Simulation summary

When Bi2MgBa2 (Ibam) is calculated with PET-MAD-S 1.6 (machine-learned potential), the unit-cell volume is 803.6 Å³ and the number of formula units Z is 4.
When chalcopyrite InLiTe2 (I-42d) is calculated with PET-OMAD-S (machine-learned potential), the unit cell volume (Z = 4) is 518.3 Å³.
We ran DFT-r2SCAN on Sn3La6N2 (I4/mmm) and found that its cell volume (22 atoms) is 659.8 Å³ and its volume per atom is 29.99 Å³.
We ran DFT (LDA) on InGaPSb (Pmm2) and found that its conventional cell volume is 209.5 Å³ and its number of atoms in the cell is 8.
When CrCu5 (Cmmm) is calculated with DFT-r2SCAN (remark: not the ground state), the unit-cell volume is 145.4 Å³, the number of atoms in the cell is 12 and the volume per atom is 12.12 Å³.
We ran DFT-r2SCAN on FeHfGe (P-62m) and found that its cell volume V is 133.9 Å³ and its number of formula units Z is 3.
We ran r²SCAN+rVV10 on InScB (P-3m1) and found that its unit cell volume is 98.94 Å³ and its number of atoms in the cell is 6.
When InZnAg2 (Fmmm) is calculated with DFT-HSE06, the cell volume V is 291.7 Å³, the number of atoms in the cell is 16 and the volume per atom is 18.23 Å³.
We ran DFT-r2SCAN on Co2Fe2DyB (Cmm2) and found that its cell volume V is 306.2 Å³, its number of formula units Z is 4 and its volume per atom is 12.76 Å³.
When Ta2Rh5Ge (P4/mmm) is calculated with DFT-r2SCAN, the conventional cell volume (8 atoms) is 117.0 Å³.
When ZrURb2O6 (Fm-3m) is calculated with DFT (LDA), the conventional cell volume (Z = 4) is 580.4 Å³.
When In4SbBi3 (P-43m) is calculated with SG4, the cell volume V is 296.4 Å³ and the number of atoms in the cell is 8.
We ran DFT-PBEsol on Nb3VO8 (Cmmm) and found that its cell volume V is 270.2 Å³ and its number of atoms in the cell is 24.
When Y2Co3 (Immm) is calculated with DFT-PBE, the unit-cell volume (Z = 2) is 176.7 Å³.
We ran MACE-MPA-0 (machine-learned potential) on Au4Ru2Sc3Zr3 (I4/mmm) and found that its conventional cell volume is 457.5 Å³, its number of atoms in the cell is 24 and its volume per atom is 19.06 Å³.
We ran DFT-PBEsol on Mo3Nb (Immm) and found that its cell volume (8 atoms) is 126.4 Å³.
We ran r²SCANh on MnPb2O4 (P-421c) and found that its volume of the unit cell (56 atoms) is 845.6 Å³.
When MoCr3W2 (Amm2) is calculated with MACE-MPA-0 (machine-learned potential), the volume of the unit cell is 167.7 Å³ and the number of formula units Z is 2.
When V2Ni8As (C2/m) is calculated with DFT-r2SCAN, the conventional cell volume is 245.5 Å³ and the number of formula units Z is 2.
We ran DFT-r2SCAN on InZn6Sr2 (P-3m1) and found that its unit cell volume (Z = 1) is 189.8 Å³ and its volume per atom is 21.09 Å³.
When NiSi3P4 (I-42m) is calculated with MACE-MPA-0 (machine-learned potential), the cell volume V is 277.6 Å³, the number of atoms in the cell is 16 and the volume per atom is 17.35 Å³.
We ran PET-OMat-S (machine-learned potential) on SnCuAg2Te4 (Aem2) and found that its conventional cell volume (32 atoms) is 1013 Å³.
We ran GFN1-xTB (tight binding) on Ti8CN3 (P2/m) (remark: doubtful: it relaxed to a cell whose proportions differ from the given one's by over 8%) and found that its volume of the unit cell (12 atoms) is 148.0 Å³.
When MgSc2Th (P4/mmm) is calculated with DFT-r2SCAN, the cell volume (Z = 1) is 103.2 Å³ and the volume per atom is 25.79 Å³.